With DFT-r2SCAN, we obtain for monoclinic SnSr2Tl2Zn [Cm, monoclinic] an energy released on N2 uptake of 0.67 eV per molecule and a first-step N2 uptake by mass of 1.8 %.
Calculations on electron transport in rhombohedral YBr3 (yttrium bromide) [R-3, rhombohedral] with r²SCAN + spin-orbit coupling yield a maximum PF/τ at room temperature of 25 ×10¹⁰ W/(m K² s), a maximum PF/τ at 600 K of 37 ×10¹⁰ W/(m K² s) and a maximum PF/τ at 900 K of 41 ×10¹⁰ W/(m K² s).
With DFT-HSE06, we obtain for the (10-10) facet of hexagonal Cu2In3Y3 [P-62m, hexagonal] (slab thickness = 6.5 Å) a calculated VBM–CBM gap of 0.00 eV.
With r²SCAN+rVV10 shifted to the HSE06 gap, we obtain for orthorhombic Ca3In2Sb4 [Pnnm, orthorhombic] a calculated absorption edge offset above Eg of 0.20 eV, a direct absorption edge (α = 10 μm⁻¹) of 1.99 eV, a direct optical absorption coefficient α at λ = 589 nm of 20 per μm and an ideal solar conversion efficiency of a 0.5 micron thick PV cell without phonon-assisted absorption of 9.7 %.
With HSEsol, we obtain for monoclinic CdGa2Ni6 [C2/m, monoclinic] an electronic density of states near the Fermi level (within about 0.2 eV) of 0.443 states/eV per atom.
Calculations on monoclinic FeO6Se2Tl2 [C2/m, monoclinic] with r²SCAN+U+rVV10 yield a conduction-band effective mass of 0.71 m₀.
Calculations on the (10-11) surface of GdPtP [P-6m2] (ending in P over Gd) with DFT-r2SCAN yield a vacuum work function of 3.89 eV.
With DFT-r2SCAN, we obtain for cubic aluminum antimonide (remark: signs depend on the cell's orientation) a d14 (SHG) of 63.2 pm/V.
With DFT-r2SCAN, we obtain for orthorhombic BaIn6Mg6 [Immm, orthorhombic] a CIE 1976 lightness of 89, a redness (a*) of -1, a colour coordinate b* of -1 and a C* (CIELAB color) of 1.
With HSE06 + spin-orbit coupling, we obtain for holes in the valence band of orthorhombic Cd2HgTe3 [Cmc21, orthorhombic] a maximum PF/τ at room temperature of 4.6 ×10¹⁰ W/(m K² s), a maximum PF/τ at 600 K of 13 ×10¹⁰ W/(m K² s) and a maximum PF/τ at 900 K of 24 ×10¹⁰ W/(m K² s).
With DFT-r2SCAN, we obtain for Na3Rh2NpS6 [C2/m] an electron density-of-states effective mass of 1.9 m₀, an effective DOS Nc (T = 300 K) of 6.7e+19 per cm³, an energy offset of the next same-spin conduction band of 0.13 eV, a mh of 2.3 m₀, a hole DOS effective mass of 3.4 m₀ and a valence-band effective DOS at room temperature of 1.6e+20 per cm³.
Calculations on FeIr4CuGa2 [P4/mmm] with DFT-r2SCAN yield a density of states at the Fermi level of 0.39 per eV per atom.
With DFT-r2SCAN, we obtain for trigonal CoEu2O2Se2Zn [P3m1, trigonal] a magnetic moment at the Co site of -2.04 μ_B.
With r²SCAN with HSE06 band edges, we obtain for C on P's site in YZnPO [R-3m] a (0/-1) CTL above the VBM of 0.02 eV and a (0/-1) CTL below the CBM of 2.02 eV.
Calculations on rhombohedral AlAsSZn [R3m, rhombohedral] with DFT-r2SCAN yield a high-frequency dielectric constant ε∞ (r2SCAN) of 6.76.
Calculations on a-(SiO2)0.93(CaO)0.07 with DFT-r2SCAN (remark: a learned potential made the glass) yield a static dielectric constant ε0 of 4.59.